First-principles data

According to HSE06, the (110) face of Ag₃PdF₇ [Cm, No. 8] (terminated by F over Ag, from the bulk band edges) has a surface electron affinity of 6.70 eV. At the HSE06 level, the (001) face of LiBa₂GaS₄ [P2₁/m, No. 11] (terminated by Ba over S, from the bulk band edges) shows a surface electron affinity of 1.53 eV. At the PBEsol level, the (101) face of zinc aluminum selenide [I4̄2m, No. 121] (14.6 Å thick film) shows a surface electron affinity of 4.06 eV. According to PBEsol, the (110) face of chalcopyrite CuBSe₂ (7.4 Å thick film) has a surface electron affinity of 4.05 eV. According to HSE06, the (010) face of Sr₃Al₂N₄ [Pnna, No. 52] (terminated by a half layer of SrAl over N, from the bulk band edges) has a surface electron affinity of -0.95 eV. According to r2SCAN, the (001) face of ordered Cd₀.₂Zn₀.₈Se [I4̄m2, No. 119] (terminated by a half layer of Zn over Se, Zn, Se, Zn, Se and Cd, from the bulk band edges) has a surface electron affinity of 4.07 eV. According to r2SCAN+U, the (001) surface of MgMnGe2O6 [C2/c] (ending in 2 O over O, from the bulk band edges) has a surface electron affinity of 4.17 eV. At the HSE06 level, a freestanding sheet of Tl₂ReBr₆ [C2/m, No. 12] (N = 2 layers) (remark: not the ground state) shows a surface electron affinity of 4.37 eV. According to HLE17, the (010) surface of SrAgBiSe3 [P21/m] (4.2 Å film) has a surface electron affinity of 4.13 eV. At the r2SCAN level, the (110) face of KAuS₅ [Ibam, No. 72] (terminated by 2 S over a half layer of K and S, from the bulk band edges) shows a surface electron affinity of 3.17 eV. At the r2SCAN level, the (100) face of Na₄Be₂SnSi₆O₁₈·2H₂O [C2/c, No. 15] (terminated by a half layer of Be over 2 O, from the bulk band edges) shows a surface electron affinity of 2.22 eV. At the r2SCAN level, the (11-2) surface of Sr2WO5 [C2/c] (ending in O over 2 O, 2 O and 2 Sr, from the bulk band edges) shows a surface electron affinity of 3.23 eV. At the HSE06 level, the (001) face of Y₂TiVO₆ [P2₁/c, No. 14] (terminated by a half layer of Y₂O₂ over 2 O, TiV, 2 O, Y₂O₂ and 2 O, from the bulk band edges) shows a surface electron affinity of 0.58 eV. At the r2SCAN+rVV10 level, the (101) face of Pb(AsF₆)F [P1̄, No. 2] (terminated by F over a half layer of F, a half layer of F, AsF, F and F, from the bulk band edges) shows a surface electron affinity of 4.73 eV. At the HSE06 level, the (102̄) face of SrAlNbO₅ [C2/c, No. 15] (terminated by 2 O over SrAlNbO, from the bulk band edges) shows a surface electron affinity of 3.00 eV. According to HSE06, the (010) face of lead zirconate titanate 50/50 [Cm, No. 8] (terminated by a half layer of O over Pb₂ZrTiO₂, from the bulk band edges) has a surface electron affinity of 2.85 eV. At the r2SCAN level, the (100) surface of GdPtSb [F-43m] (ending in half a plane of Pt over GdSb, from the bulk band edges) shows a surface electron affinity of 3.51 eV. At the r2SCAN+rVV10 level, the (100) face of Ga₂TeSe₄ [I4/m, No. 87] (terminated by 2 Se over Ga₂Te, from the bulk band edges) shows a surface electron affinity of 4.41 eV. At the r2SCAN level, the (100) face of δ-gadolinium disilicate [Pnma, No. 62] (terminated by 2 O over Si, from the bulk band edges) shows a surface electron affinity of 3.20 eV. According to r2SCAN+rVV10, the (110) face of ordered In₀.₇₅Al₀.₂₅As [P4̄3m, No. 215] (terminated by InAlAs₂ over As, from the bulk band edges) has a surface electron affinity of 4.57 eV. At the HSE06 level, the (100) surface of MgAs2 [I4122] (ending in As over 2 Mg, from the bulk band edges) shows a surface electron affinity of 4.42 eV. According to HSE06, the (001) face of Ca₂MnAl₂Si₃O₁₂(OH) [P2₁/m, No. 11] (terminated by a half layer of Al over CaO, from the bulk band edges) has a surface electron affinity of 3.32 eV. At the r2SCAN level, the (010) face of BT2 [Pnma, No. 62] (terminated by BaTi₂O₅ over BaTi₂O₅, from the bulk band edges) shows a surface electron affinity of 2.57 eV. According to HSE06, the (011) surface of LaPO4 [P21/c] (ending in O over O and La, from the bulk band edges) has a surface electron affinity of 0.75 eV. According to HSE06, the (213̄0) face of wurtzite zinc(II) sulfide (terminated by ZnS over ZnS, from the bulk band edges) has a surface electron affinity of 3.31 eV. In experiments on ZnS (cubic, F-43m), the surface electron affinity is 3.9 eV (298 K). At the rVV10 level, a freestanding sheet of La₂PbI₂ [P3̄m1, No. 164] (N = 3 layers) shows a surface electron affinity of 4.25 eV. According to HSE06, the (001) face of nickel(II) selenite [Pnma, No. 62] (terminated by O over 2 O, from the bulk band edges) has a surface electron affinity of 2.71 eV. According to r2SCAN, the (110) face of melilite-type Na₂LiBe₂F₇ (terminated by BeF over 2 F, from the bulk band edges) has a surface electron affinity of 0.60 eV. According to HSE06, the (001) face of dithallium triselenide [C2/c, No. 15] (terminated by a half layer of Se over Se and Tl, from the bulk band edges) has a surface electron affinity of 3.81 eV. According to HSE06, the (110) face of ordered AlSb₀.₂₅As₀.₇₅ [P4̄3m, No. 215] (terminated by Al₂As₂ over Al₂SbAs, from the bulk band edges) has a surface electron affinity of 4.13 eV. At the GAM level, the (010) face of Zn₅S₂SeTe₂ [Cm, No. 8] (6.0 Å thick film) shows a surface electron affinity of 3.46 eV. According to LDA, a sheet of Hf2ZrTiSe8 has an electron affinity of 5.55 eV.